With r2SCAN+U, we obtain for perovskite NaMnF$_3$ a heat capacity C$_v$ at 50 K of 24.5 J/(mol K), a heat capacity C$_v$ at 100 K of 61.0 J/(mol K), a heat capacity C$_v$ at 200 K of 98.5 J/(mol K), a heat capacity C$_v$ at 298 K of 111.0 J/(mol K), a heat capacity C$_v$ at 600 K of 121.0 J/(mol K) and a heat capacity C$_v$ at 1000 K of 123.5 J/(mol K).
Calculations on Hf4Mo2Ga3C3 (C2/c) with r2SCAN meta-GGA yield an E$_{hull}$ of 50 meV atom⁻¹, an energy of cohesion of 6.34 eV per atom, a DOS at the Fermi level of 0.27 per eV per atom, a γ$_{bare}$ of 7.8 mJ/(mol K²), a calculated density of 10.71 g/cm^3 and a SOC-corrected formation energy of -0.674 eV per atom.
With r2SCAN meta-GGA, we obtain for GaB2N2P (I-4m2) an absolute entropy at 298.15 K of 64.80 J/(mol K).
Calculations on Sn4Sb2TeSe (Fmm2) with r2SCAN+rVV10 yield an E$_{hull}$ of 37 meV atom⁻¹, an energy of cohesion of 3.24 eV per atom, a DOS at the Fermi level of 0.44 per eV per atom, a γ$_{bare}$ of 8.40 mJ/(mol K²), a calculated density of 6.64 g/cm^3 and a SOC-corrected formation energy of -0.153 eV per atom.
With r2SCAN+rVV10, we obtain for BiGaAl$_2$S$_6$ (C2/c) a vibrational entropy at 50 K of 40 J/(mol K), a vibrational entropy at 100 K of 101 J/(mol K), a vibrational entropy at 200 K of 210 J/(mol K), a vibrational entropy at 298 K of 292 J/(mol K), a vibrational entropy at 600 K of 455 J/(mol K) and a vibrational entropy at 1000 K of 579 J/(mol K).
Calculations on NiAu2Zn3 (P4/mmm) with PBEsol+DMFT yield a Sommerfeld parameter γ of 4.890 mJ/(mol K²).
Calculations on TiCoBi (F-43m) with r2SCAN meta-GGA yield a vibrational entropy at 50 K of 9.0 J/(mol K), a vibrational entropy at 100 K of 29.7 J/(mol K), a vibrational entropy at 200 K of 67.8 J/(mol K), a vibrational entropy at 298 K of 94.5 J/(mol K), a vibrational entropy at 600 K of 144.9 J/(mol K) and a vibrational entropy at 1000 K of 182.7 J/(mol K).
Calculations on Y2CoPtB (P4/mmm) with PBEsol+DMFT yield a Sommerfeld parameter γ of 11.635 mJ/(mol K²).
Calculations on EuIn$_2$As$_2$ (P6$_3$/mmc) with r2SCAN+rVV10 yield an E$_{hull}$ of 0.0 meV atom⁻¹, an energy of cohesion of 3.56 eV per atom, a DOS at the Fermi level of 0.02 per eV per atom, a γ$_{bare}$ of 0.25 mJ/(mol K²) and a calculated density of 6.45 g/cm^3. In the lab, EuIn2As2 (P63/mmc) shows a density of 6.438 g/cm³ (hexagonal, single crystal, 90 K, calculated from X-ray cell).
Calculations on K2Pd(SO4)2 (P-1) with r2SCAN meta-GGA yield a vibrational entropy at 50 K of 36 J/(mol K), a vibrational entropy at 100 K of 99 J/(mol K), a vibrational entropy at 200 K of 203 J/(mol K), a vibrational entropy at 298 K of 283 J/(mol K), a vibrational entropy at 600 K of 462 J/(mol K) and a vibrational entropy at 1000 K of 614 J/(mol K).
With r2SCAN meta-GGA, we obtain for La$_4$RhSi (C2/c) an E$_{hull}$ of 70 meV atom⁻¹, an energy of cohesion of 4.86 eV per atom, a DOS at the Fermi level of 0.74 per eV per atom, a γ$_{bare}$ of 10.44 mJ/(mol K²) and a calculated density of 6.55 g/cm^3.
Calculations on YRu$_6$As$_4$ (P$\bar{6}$m2) with r2SCAN meta-GGA yield an E$_{hull}$ of 19 meV atom⁻¹, an energy of cohesion of 5.35 eV per atom, a DOS at the Fermi level of 0.43 per eV per atom, a γ$_{bare}$ of 11.2 mJ/(mol K²) and a calculated density of 9.81 g/cm^3.
With PBEsol+DMFT, we obtain for SiNbC$_2$ (I4$_1$/amd) a Sommerfeld parameter γ of 4.640 mJ/(mol K²).
Calculations on Zr$_3$Cr$_2$Mn$_7$ (R$\bar{3}$m) with r2SCAN meta-GGA yield an E$_{hull}$ of 101 meV atom⁻¹, an energy of cohesion of 3.91 eV per atom, a DOS at the Fermi level of 0.73 per eV per atom, a γ$_{bare}$ of 20.5 mJ/(mol K²) and a calculated density of 6.56 g/cm^3.
With r2SCAN meta-GGA, we obtain for BaAl$_4$Sb$_2$O$_{12}$ (I4/m) a V(300 K) of 11.40 Å^3/atom, a density ρ at room temperature of 5.22 g/cm^3, a bulk modulus K$_0$ in the static approximation of 162 GPa, an inverse compressibility at 0 K of 157 GPa, an inverse compressibility at room temperature of 156 GPa and a Cp at room temperature of 329 J/(mol K).
With r2SCAN+rVV10, we obtain for alpha-SnS (Pnma) a heat capacity C$_v$ at 50 K of 19.2 J/(mol K), a heat capacity C$_v$ at 100 K of 34.0 J/(mol K), a heat capacity C$_v$ at 200 K of 44.6 J/(mol K), a heat capacity C$_v$ at 298 K of 47.4 J/(mol K), a heat capacity C$_v$ at 600 K of 49.2 J/(mol K) and a heat capacity C$_v$ at 1000 K of 49.6 J/(mol K). In the lab, it shows a heat capacity of 49.3 J/(mol K) (B29, 298.15 K).